Calculated properties

Rh₃Ga₁₆ (#68) by DFT (r2SCAN) → DOS at the Fermi level 0.21 per eV per atom
Y₂Ir₄Ge₃Si (#115) by DFT (r2SCAN) → plasma frequency ωp 3.94 eV, root mean square (RMS) electron velocity on the Fermi surface 4.76 ×10⁵ m/s, ρ0λ product 16.2 ×10⁻¹⁶ Ω m², minimum plasma energy ħω_p 2.20 eV, largest principal value of ωp 4.57 eV, best-axis ρλ 12.3 ×10⁻¹⁶ Ω m²